Computed values

Crystal; Space group; Theory; Result
MoPdTe4; No. 14; PBEsol; "unit cell volume 282.4 Å³; number of atoms in the cell 12; volume per atom 23.53 Å³"
Co2Pd4As3; Amm2; r²SCAN; unit cell volume (Z = 2) 253.6 Å³
LaYAl2O6; No. 44; r²SCAN; "unit cell volume 210.7 Å³; number of formula units Z 2; volume per atom 10.54 Å³"
CuSe3Br; No. 53; rVV10; "unit cell volume 522.8 Å³; number of formula units Z 4; volume per atom 26.14 Å³"
TiCrMo2C2N2; P-3m1; optPBE-vdW; "unit cell volume (Z = 2) 157.9 Å³; volume per atom 9.866 Å³"
MnGeF6; No. 2; PBEsol; unit cell volume (Z = 1) 106.2 Å³
Mn2FeCoNi2; P3m1; MEAM (force field); "unit cell volume 70.32 Å³; number of formula units Z 1"
Ti4RhPd; P4/mmm; PBEsol; "unit cell volume 91.18 Å³; number of formula units Z 1"
Mg4Au3In; No. 166; PET-OMat-S (machine-learned potential); "unit cell volume (hexagonal axes) 457.4 Å³; number of formula units Z 3"
YSc2N3; No. 11; PET-OMAD-S (machine-learned potential); "unit cell volume 146.3 Å³; number of atoms in the cell 12"
Mg2Nb2Sc; No. 139; LDA; "unit cell volume (Z = 2) 189.7 Å³; volume per atom 18.97 Å³"
ZrWMo; No. 107; MACE-MPA-0 (machine-learned potential); unit cell volume (Z = 2) 106.8 Å³
SiC; P-6m2; r2SCAN+rVV10; unit cell volume (Z = 16) 332.5 Å³
SrAuGa3; No. 107; OFR2; unit cell volume (10 atoms) 204.7 Å³
MgInBr2Cl; P4/mmm; LAK; "unit cell volume 142.6 Å³; number of atoms in the cell 5; volume per atom 28.52 Å³"
YInN2; P3m1; MACE-MPA-0 (machine-learned potential); "unit cell volume 167.7 Å³; number of atoms in the cell 12"